crystal & symmetry & theory & volume of the conventional unit cell [Å³] & number of formula units Z \\
\hline
C26H26Br2O2P2 & P-1 & r2SCAN+rVV10 & 605.5 & 1 \\